With r²SCAN, we obtain for Fe4RuAl5 intermetallic in P4/mmm, tetragonal an energy above hull (E_hull) of 80 meV per atom, a cohesive energy per atom of 4.61 eV per atom, a N(E_F) of 0.35 per eV per atom, an unrenormalized Sommerfeld coefficient γ_0 of 8.2 mJ/(mol K²) and a ρ of 6.00 g cm⁻³.
With r²SCAN, we obtain for VW intermetallic in P2_1/m, monoclinic an energy above hull (E_hull) of 10 meV per atom, a cohesive energy per atom of 6.39 eV per atom, a N(E_F) of 0.90 per eV per atom, an unrenormalized Sommerfeld coefficient γ_0 of 4.26 mJ/(mol K²), a ρ of 13.38 g cm⁻³ and a formation energy with SOC of -0.061 eV per atom.
With r²SCAN, we obtain for Mg6AuBi2 intermetallic in P-62m, hexagonal an energy above hull (E_hull) of 15 meV per atom, a cohesive energy per atom of 2.39 eV per atom, a N(E_F) of 0.18 per eV per atom, an unrenormalized Sommerfeld coefficient γ_0 of 3.87 mJ/(mol K²), a ρ of 6.01 g cm⁻³ and a formation energy with SOC of -0.355 eV per atom.
With r²SCAN, we obtain for YPd3Al2 intermetallic in P6_3/mmc, hexagonal an energy above hull (E_hull) of 0.0 meV per atom, a cohesive energy per atom of 4.90 eV per atom, a N(E_F) of 0.37 per eV per atom, an unrenormalized Sommerfeld coefficient γ_0 of 5.22 mJ/(mol K²) and a ρ of 7.45 g cm⁻³.
Calculations on Mg14AgIn in P4/mmm with r²SCAN yield an energy above hull (E_hull) of 34 meV per atom, a cohesive energy per atom of 1.85 eV per atom, a N(E_F) of 0.36 per eV per atom, an unrenormalized Sommerfeld coefficient γ_0 of 13.6 mJ/(mol K²) and a ρ of 2.67 g cm⁻³.
Calculations on Zr3Pd2Zn4 intermetallic in Cccm, orthorhombic with r²SCAN yield an energy above hull (E_hull) of 41 meV per atom, a cohesive energy per atom of 3.95 eV per atom, a N(E_F) of 0.49 per eV per atom, an unrenormalized Sommerfeld coefficient γ_0 of 10.35 mJ/(mol K²) and a ρ of 8.29 g cm⁻³.
Calculations on Ba4Al3Sn intermetallic in Pmm2, orthorhombic with r²SCAN yield an energy above hull (E_hull) of 105 meV per atom, a cohesive energy per atom of 3.15 eV per atom, a N(E_F) of 0.56 per eV per atom, an unrenormalized Sommerfeld coefficient γ_0 of 10.56 mJ/(mol K²), a ρ of 4.00 g cm⁻³ and a formation energy with SOC of -0.375 eV per atom.
With PBEsol+DMFT, we obtain for corundum-type V2O3 in R-3c an electronic specific heat coefficient of 80.35 mJ/(mol K²).
Calculations on Ni4AuGa3 intermetallic in P4/mmm, tetragonal with r²SCAN yield an energy above hull (E_hull) of 56 meV per atom, a cohesive energy per atom of 4.10 eV per atom, a N(E_F) of 0.54 per eV per atom, an unrenormalized Sommerfeld coefficient γ_0 of 10.16 mJ/(mol K²), a ρ of 10.69 g cm⁻³ and a formation energy with SOC of -0.284 eV per atom.
With r²SCAN, we obtain for Ba2Ag3GaAl4 intermetallic in P-4m2, tetragonal an energy above hull (E_hull) of 86 meV per atom, a cohesive energy per atom of 3.25 eV per atom, a N(E_F) of 0.53 per eV per atom, an unrenormalized Sommerfeld coefficient γ_0 of 12.6 mJ/(mol K²) and a ρ of 5.49 g cm⁻³.
Calculations on Ac3Al4Si6 in P-3m1 with r²SCAN yield an energy above hull (E_hull) of 1 meV per atom, a cohesive energy per atom of 4.53 eV per atom, a N(E_F) of 0.32 per eV per atom, an unrenormalized Sommerfeld coefficient γ_0 of 9.9 mJ/(mol K²), a ρ of 5.28 g cm⁻³ and a formation energy with SOC of -0.456 eV per atom.
With PBEsol+DMFT, we obtain for the (110) surface of RuCoCu2 intermetallic in P4/mmm, tetragonal (3.5 Å film) an electronic specific heat coefficient of 77.92 mJ/(mol K²).
Calculations on Co3Si in Pm-3m with PBEsol+DMFT yield an electronic specific heat coefficient of 31.824 mJ/(mol K²).
Calculations on kappa-Mo4Hf9As with r²SCAN yield an energy above hull (E_hull) of 0.0 meV per atom, a cohesive energy per atom of 6.19 eV per atom, a N(E_F) of 0.53 per eV per atom, an unrenormalized Sommerfeld coefficient γ_0 of 17.4 mJ/(mol K²), a ρ of 12.2 g cm⁻³ and a formation energy with SOC of -0.289 eV per atom.
Calculations on luzonite-type In0.25Ga0.75N with r²SCAN yield a vibrational contribution to the entropy at 50 K of 1.8 J/(mol K), a vibrational contribution to the entropy at 100 K of 8.4 J/(mol K), a vibrational contribution to the entropy at 200 K of 22.6 J/(mol K), a vibrational contribution to the entropy at 298 K of 35.4 J/(mol K), a vibrational contribution to the entropy at 600 K of 64.4 J/(mol K) and a vibrational contribution to the entropy at 1000 K of 88.4 J/(mol K).
Calculations on ordered Ba0.5Ca0.5Pd4B in P6/mmm, hexagonal with r²SCAN yield an energy above hull (E_hull) of 0.0 meV per atom, a cohesive energy per atom of 4.67 eV per atom, a N(E_F) of 0.31 per eV per atom, an unrenormalized Sommerfeld coefficient γ_0 of 4.32 mJ/(mol K²) and a ρ of 8.73 g cm⁻³.
Calculations on LaCoAl intermetallic in Pbcm, orthorhombic with r²SCAN yield an energy above hull (E_hull) of 107 meV per atom, a cohesive energy per atom of 4.34 eV per atom, a N(E_F) of 0.59 per eV per atom, an unrenormalized Sommerfeld coefficient γ_0 of 4.20 mJ/(mol K²) and a ρ of 6.23 g cm⁻³.
Calculations on Nb6OsPt in Pm-3 with r²SCAN yield an energy above hull (E_hull) of 0.0 meV per atom, a cohesive energy per atom of 6.95 eV per atom, a N(E_F) of 0.57 per eV per atom, an unrenormalized Sommerfeld coefficient γ_0 of 10.72 mJ/(mol K²), a ρ of 11.39 g cm⁻³ and a formation energy with SOC of -0.409 eV per atom.
With r²SCAN, we obtain for sodium aluminum phosphide (Na3AlP2) in Ibam, orthorhombic a vibrational contribution to the entropy at 50 K of 16.8 J/(mol K), a vibrational contribution to the entropy at 100 K of 57.0 J/(mol K), a vibrational contribution to the entropy at 200 K of 129.6 J/(mol K), a vibrational contribution to the entropy at 298 K of 181.8 J/(mol K), a vibrational contribution to the entropy at 600 K of 281.4 J/(mol K) and a vibrational contribution to the entropy at 1000 K of 356.4 J/(mol K).
With PBEsol+DMFT, we obtain for vanadium selenide (V3Se2) in I4/mmm, tetragonal an electronic specific heat coefficient of 11.270 mJ/(mol K²).
With r2SCAN+rVV10, we obtain for Sr6Ge2NS in P21/c an energy above hull (E_hull) of 53 meV per atom, a cohesive energy per atom of 3.78 eV per atom, a N(E_F) of 0.57 per eV per atom, an unrenormalized Sommerfeld coefficient γ_0 of 13.4 mJ/(mol K²) and a ρ of 3.97 g cm⁻³.
With r²SCAN, we obtain for Sc5CSe4 in I4/mmm, tetragonal an energy above hull (E_hull) of 88 meV per atom, a cohesive energy per atom of 5.38 eV per atom, a N(E_F) of 0.39 per eV per atom, an unrenormalized Sommerfeld coefficient γ_0 of 9.1 mJ/(mol K²) and a ρ of 4.80 g cm⁻³.
With PBEsol+DMFT, we obtain for Pt3Ni intermetallic in R-3m, rhombohedral an electronic specific heat coefficient of 22.636 mJ/(mol K²).
Calculations on Ca2MnPd3Sb4 in P-4m2 with r²SCAN yield an energy above hull (E_hull) of 48 meV per atom, a cohesive energy per atom of 3.70 eV per atom, a N(E_F) of 0.38 per eV per atom, an unrenormalized Sommerfeld coefficient γ_0 of 8.8 mJ/(mol K²), a ρ of 6.87 g cm⁻³ and a formation energy with SOC of -0.709 eV per atom.
Calculations on AgSr2Ge2Si in Fmmm, orthorhombic with r²SCAN yield an energy above hull (E_hull) of 3 meV per atom, a cohesive energy per atom of 3.72 eV per atom, a N(E_F) of 0.14 per eV per atom, an unrenormalized Sommerfeld coefficient γ_0 of 1.92 mJ/(mol K²) and a ρ of 5.10 g cm⁻³.
With PBEsol, we obtain for CdInPSe in R3m a lowest Γ-point phonon frequency excluding acoustic modes (imaginary reported as negative) of 41.45 cm^-1, an average linear CTE at room temperature of 4.821 ×10⁻⁶ K⁻¹, a Grüneisen coefficient at a temperature of 300 K of 0.587, a constant-pressure heat capacity at room temperature of 93.68 J/(mol K) and an entropy at 298.15 K of 149.52 J/(mol K).
With r2SCAN+rVV10, we obtain for α-NaFeO2-type CeKS2 a vibrational contribution to the entropy at 50 K of 13.2 J/(mol K), a vibrational contribution to the entropy at 100 K of 45.6 J/(mol K), a vibrational contribution to the entropy at 200 K of 100.0 J/(mol K), a vibrational contribution to the entropy at 298 K of 136.8 J/(mol K), a vibrational contribution to the entropy at 600 K of 204.4 J/(mol K) and a vibrational contribution to the entropy at 1000 K of 254.8 J/(mol K).
With r²SCAN, we obtain for silver tantalum fluoride (Ag6TaF12) in R-3, rhombohedral a heat capacity C_v at 50 K of 179 J/(mol K), a heat capacity C_v at 100 K of 296 J/(mol K), a heat capacity C_v at 200 K of 391 J/(mol K), a heat capacity C_v at 298 K of 429 J/(mol K), a heat capacity C_v at 600 K of 460 J/(mol K) and a heat capacity C_v at 1000 K of 469 J/(mol K).
Calculations on Y3Fe2Ir4 intermetallic in P-1, triclinic with r²SCAN yield an energy above hull (E_hull) of 5 meV per atom, a cohesive energy per atom of 6.28 eV per atom, a N(E_F) of 0.57 per eV per atom, an unrenormalized Sommerfeld coefficient γ_0 of 12.15 mJ/(mol K²), a ρ of 12.13 g cm⁻³ and a formation energy with SOC of -0.708 eV per atom.
With r²SCAN, we obtain for Mn2Ga5 intermetallic in P4/mbm, tetragonal a vibrational contribution to the entropy at 50 K of 19.6 J/(mol K), a vibrational contribution to the entropy at 100 K of 75.6 J/(mol K), a vibrational contribution to the entropy at 200 K of 170.1 J/(mol K), a vibrational contribution to the entropy at 298 K of 234.5 J/(mol K), a vibrational contribution to the entropy at 600 K of 353.5 J/(mol K) and a vibrational contribution to the entropy at 1000 K of 441.7 J/(mol K).
With r2SCAN+rVV10, we obtain for Zr2BCl2 in R-3m, rhombohedral an energy above hull (E_hull) of 0.0 meV per atom, a cohesive energy per atom of 5.84 eV per atom, a N(E_F) of 0.23 per eV per atom, an unrenormalized Sommerfeld coefficient γ_0 of 2.65 mJ/(mol K²) and a ρ of 4.57 g cm⁻³.
With r²SCAN, we obtain for silver(I) telluride (Ag2Te) in P2_12_12_1, orthorhombic a lowest Γ-point phonon frequency excluding acoustic modes (imaginary reported as negative) of 26.25 cm^-1, an average linear CTE at room temperature of 21.01 ×10⁻⁶ K⁻¹, a Grüneisen coefficient at a temperature of 300 K of 1.987, a constant-pressure heat capacity at room temperature of 76.32 J/(mol K) and an entropy at 298.15 K of 150.72 J/(mol K). In the lab, Ag2Te (P21/c) shows a heat capacity of 88.7 J/(mol K) (298 K) and a standard entropy of 154.8 J/(mol K) (298 K).